{"compound": "MoGeSi", "space_group": "P4/nmm", "method": "r²SCAN", "distance to the convex hull [meV per atom]": 0.0, "E_coh [eV per atom]": 5.04, "DOS at the Fermi level [per eV per atom]": 0.12, "unrenormalized Sommerfeld coefficient γ0 [mJ/(mol K²)]": 0.81, "D_calc [g/cm^3]": 7.26}
{"compound": "La₅Pt₂O₁₂", "space_group": "C2/m", "method": "r²SCAN", "distance to the convex hull [meV per atom]": 0.0, "E_coh [eV per atom]": 6.15, "DOS at the Fermi level [per eV per atom]": 0.30, "unrenormalized Sommerfeld coefficient γ0 [mJ/(mol K²)]": 13.7, "D_calc [g/cm^3]": 7.22, "E_form (SOC) [eV per atom]": -2.735}
{"compound": "amorphous 75.8TiO₂–24.2La₂O₃ (mol%)", "method": "r²SCAN+rVV10", "remark": "a learned potential made the glass", "phonon contribution to the entropy at 300 K [k_B per atom]": 2.44, "phonon zero-point energy [meV per atom]": 66.6}
{"compound": "amorphous B₄₀Mo₃₁W₁₉Ti₁₀", "method": "r²SCAN", "remark": "a learned potential made the glass", "DOS at the Fermi level [per eV per atom]": 0.44, "bare linear-in-T coefficient of the electronic specific heat [×10⁻⁴ k_B/K per atom]": 1.2}